DFT results

Compound	Symmetry	Functional	Result
BaC2	No. 12	PBEsol	average volume per atom 22.7 Å³ per atom
Nb5Co	No. 123	BLYP	average DOS within approximately ±0.4 eV of the Fermi level 1.144 states/eV per atom